Computed values

Q: What does DFT-PBEsol give for orthorhombic perovskite magnesium titanate?
A: The conventional cell volume is 195.9 Å³ and the number of atoms in the cell is 20.

Q: What does r2SCAN+rVV10 give for ScI3Cl2 (C2/m)?
A: The conventional cell volume is 925.0 Å³, the number of atoms in the cell is 24 and the volume per atom is 38.54 Å³.

Task: estimate the DFT-r2SCAN result for CaNi3Zn2 (P-62m).
Answer: conventional cell volume (18 atoms) 263.3 Å³

Q: What does MACE-MPA-0 (machine-learned potential) give for PtTiP2Cl2 (P2/m)?
A: The conventional cell volume (6 atoms) is 121.3 Å³ and the volume per atom is 20.22 Å³.

Q: What does TPSS give for Ti3MgN (Pm-3m)?
A: The conventional cell volume is 73.14 Å³ and the number of formula units Z is 1.

Q: What does vdW-DF-cx give for WSSe (P-6m2)?
A: The conventional cell volume is 113.7 Å³, the number of atoms in the cell is 6 and the volume per atom is 18.95 Å³.

Task: estimate the PET-OMat-S (machine-learned potential) result for thallium antimony telluride (P4/mmm).
Answer: conventional cell volume 124.0 Å³ and number of formula units Z 1

Task: estimate the DFT-r2SCAN result for Tl3YAc2Te6 (C2/m).
Answer: conventional cell volume (Z = 2) 932.4 Å³ and volume per atom 38.85 Å³

Q: What does optPBE-vdW give for Pd4Si (Cmmm)?
A: The conventional cell volume (Z = 2) is 157.3 Å³.

Task: estimate the HSE06+D3 result for BiGaO3 (Pcca).
Answer: conventional cell volume 270.4 Å³ and number of formula units Z 4

Task: estimate the PET-MAD-S 1.6 (machine-learned potential) result for barium monogermanide (Cmcm).
Answer: conventional cell volume (8 atoms) 264.6 Å³ and volume per atom 33.07 Å³

Q: What does MACE-MPA-0 (machine-learned potential) give for AuIn3Sn4 (C2/m)?
A: The conventional cell volume (16 atoms) is 456.9 Å³ and the volume per atom is 28.56 Å³.

Q: What does DFT-r2SCAN give for MnGa4O8 (C2/m)?
A: The conventional cell volume is 281.8 Å³, the number of formula units Z is 2 and the volume per atom is 10.84 Å³.

Q: What does DFT-r2SCAN give for barium triselenide (Pc) (remark: doubtful: it relaxed to a cell whose proportions differ from the given one's by over 8%)?
A: The conventional cell volume is 260.7 Å³ and the number of formula units Z is 2.

Task: estimate the revPBE result for C14 Mn2Ta.
Answer: conventional cell volume (Z = 4) 161.4 Å³

Q: What does DFT (LDA) give for MgGeTe2 (P63mc)?
A: The conventional cell volume is 242.1 Å³, the number of formula units Z is 2 and the volume per atom is 30.26 Å³.

Task: estimate the DFT-r2SCAN result for TiSi3 (Cmcm).
Answer: conventional cell volume 232.8 Å³ and number of atoms in the cell 16

Q: What does vdW-DF-C09 give for RuScGe (P-62m)?
A: The conventional cell volume (9 atoms) is 143.9 Å³.

Task: estimate the DFT-r2SCAN result for Sc4Rh8Zn2CdGa (I4/mmm).
Answer: conventional cell volume (32 atoms) 487.5 Å³

Task: estimate the DFT-r2SCAN result for HgRbCsTe (P4222).
Answer: conventional cell volume 686.3 Å³, number of atoms in the cell 16 and volume per atom 42.90 Å³

Task: estimate the DFT-r2SCAN result for barium thiocyanate (P-4m2).
Answer: conventional cell volume 162.9 Å³ and number of formula units Z 1

Task: estimate the DFT-r2SCAN result for Al3PdLa (I4mm).
Answer: conventional cell volume (10 atoms) 204.5 Å³

Task: estimate the DFT-PBEsol result for TaIrAu (Imm2).
Answer: conventional cell volume 95.59 Å³ and number of formula units Z 2

Task: estimate the DFT-r2SCAN result for AlCuRuNb (F-43m).
Answer: conventional cell volume (16 atoms) 230.7 Å³

Task: estimate the LC-ωPBE+SOC result for Sn4SSe3 (R-3m).
Answer: conventional cell volume (hexagonal axes) 635.9 Å³ and number of atoms in the cell 24

Q: What does HISS give for Sn4Cu2Pd (C2/m)?
A: The conventional cell volume is 278.7 Å³ and the number of atoms in the cell is 14.

Task: estimate the DFT-r2SCAN result for AlVNb6 (Pm-3).
Answer: conventional cell volume 138.6 Å³ and number of formula units Z 1

Q: What does SevenNet-0 (machine-learned potential) give for TiScC2 (R-3m)?
A: The conventional cell volume (hexagonal axes) is 137.4 Å³ and the number of formula units Z is 3.

Q: What does HSE06+D3 give for Ti2HfS3Se3 (Cm)?
A: The conventional cell volume is 394.1 Å³ and the number of atoms in the cell is 18.

Task: estimate the DFT-r2SCAN result for LiFeP (P4/nmm).
Answer: conventional cell volume 83.88 Å³, number of atoms in the cell 6 and volume per atom 13.98 Å³

Q: What does SCAN give for ThSF2 (Pmmn)?
A: The conventional cell volume (8 atoms) is 128.8 Å³.

Q: What does DFT (LDA) give for Na4IBr3 (Pm-3m)?
A: The conventional cell volume is 207.5 Å³, the number of formula units Z is 1 and the volume per atom is 25.94 Å³.